DFT results

Q: What does r2SCAN give for AmVO$_{4}$ [#70]?
A: The effective mass of holes in the a direction is 13 m0 and the c-axis hole effective mass is 30 m0.

Task: estimate the r2SCAN+U result for Ca$_{2}$Cr$_{2}$O$_{5}$ [#46].
Answer: effective mass of holes in the a direction 1.2 m0, c-axis hole effective mass 4.1 m0 and effective mass of holes in the b direction 5.1 m0

Q: What does r2SCAN+U give for Pb$_{4}$MnSb$_{3}$O$_{13}$ [#8]?
A: The effective mass of holes at 5° to the ab-plane normal is 3.3 m0, the effective mass of holes in the b direction is 4.5 m0 and the m$_{h}$ at 5° to [100] is 12 m0.

Q: What does r2SCAN+rVV10 give for Cs$_{3}$Y$_{3}$ZrS$_{8}$ [#166]?
A: The effective hole mass parallel to the ab plane is 0.63 m0 and the c-axis hole effective mass is 14 m0.

Q: What does r2SCAN give for calcite-type InBO$_{3}$?
A: The effective hole mass parallel to the ab plane is 1.4 m0 and the c-axis hole effective mass is 4.0 m0.

Q: What does r2SCAN+U give for Gd$_{7}$Ti$_{8}$O$_{26}$ [#1]?
A: The effective mass of holes in the b direction is 10 m0.

Task: estimate the r2SCAN+rVV10 result for C$_{6}$H$_{6}$NO$_{6}$P [#4].
Answer: effective mass of holes in the b direction 0.75 m0

Task: estimate the r2SCAN result for MgSi$_{16}$O$_{32}$ [#10].
Answer: hole effective mass m$_{h}$* at 2° from [001] 19 m0, effective mass of holes at 2° to the bc-plane normal 22 m0 and effective mass of holes in the b direction 30 m0

Task: estimate the r2SCAN+rVV10 result for Cs5BiO4F2 [Amm2].
Answer: effective mass of holes in the a direction 1.4 m0 and effective mass of holes in the b direction 43 m0

Q: What does r2SCAN+rVV10 give for HgThCl$_{6}$ [#148]?
A: The effective hole mass parallel to the ab plane is 5.0 m0 and the c-axis hole effective mass is 4.2 m0.

Task: estimate the r2SCAN+rVV10 result for Rb2ZnTiS4 [Fddd].
Answer: effective mass of holes in the a direction 1.2 m0, effective mass of holes in the b direction 1.5 m0 and c-axis hole effective mass 44 m0

Q: What does r2SCAN give for CaSnTeO$_{6}$ [#149]?
A: The effective hole mass parallel to the ab plane is 8.8 m0 and the c-axis hole effective mass is 3.1 m0.